Computed values

Within r2SCAN meta-GGA, CaYNi2As2 (space group #194) is found to have a D(E) averaged from about 0.4 eV below to about 0.4 eV above EF of 0.499 states/eV per atom. Within OFR2, pyrite-type cobalt ditelluride is found to have a D(E) averaged from about 0.4 eV below to about 0.4 eV above EF of 0.708 states/eV per atom. Within DFT (PBEsol), SiCP2 (space group #10) is found to have a D(E) averaged from about 0.4 eV below to about 0.4 eV above EF of 0.208 states/eV per atom and a relative energy vs. Pmn21 ordering of -32.25 meV per atom. The neutral point defect V_{Sr} in Sr2WAgO6 (space group #12) (supercell of 30 atoms) was studied in DFT (PBEsol), where its D(E) averaged from about 0.4 eV below to about 0.4 eV above EF equals 0.169 states/eV per atom. Within DFT (PBEsol), Al2PAs (space group #12) is found to have a D(E) averaged from about 0.4 eV below to about 0.4 eV above EF of 0.222 states/eV per atom. Fe substituting for Ni (site 2 of 7) in PtNi7Ge5Si3 (space group Pm) (1 in 14) was studied in r2SCAN meta-GGA, where its D(E) averaged from about 0.4 eV below to about 0.4 eV above EF equals 0.302 states/eV per atom. Within HSE06 hybrid DFT, Pt6SnPb5 (space group #155) (biaxially strained by -2.25% in the (0001) plane) is found to have a D(E) averaged from about 0.4 eV below to about 0.4 eV above EF of 0.363 states/eV per atom, a ΔE vs. the undeformed cell of 15.48 meV per atom and a direction-averaged in-plane stress σip (positive for tension) of -5.272 GPa. Ru6In5P (space group #71) (constrained to the Ru6Al5P lattice) was studied in r2SCAN meta-GGA, where its D(E) averaged from about 0.4 eV below to about 0.4 eV above EF equals 0.549 states/eV per atom. Within rSCAN, delta-titanium nitride is found to have a D(E) averaged from about 0.4 eV below to about 0.4 eV above EF of 0.412 states/eV per atom. Sr2PdAg3Zn4 (space group P-4m2) was studied in r2SCAN+SOC, where its D(E) averaged from about 0.4 eV below to about 0.4 eV above EF equals 0.451 states/eV per atom. AgAl (space group #176) was studied in r2SCAN+rVV10 (remark: doubtful), where its D(E) averaged from about 0.4 eV below to about 0.4 eV above EF equals 0.180 states/eV per atom. Within DFT (PBEsol), Ru2IrRhCo (space group #15) is found to have a D(E) averaged from about 0.4 eV below to about 0.4 eV above EF of 1.115 states/eV per atom, a spin polarization near the Fermi level of -2.00 %, a max. atomic spin moment ms of 0.852 μB and a ΔH_mix relative to Ru2Rh2Co (Immm) and Ru2Ir2Co (Immm) of -4.127 meV per atom.